DFT results

| Formula | Space group | Functional | Volume of the conventional unit cell (Z = 1) [Å³] |
|---|---|---|---|
| ZnTiPt₆ | P4/mmm | HSE06 | 118.3 |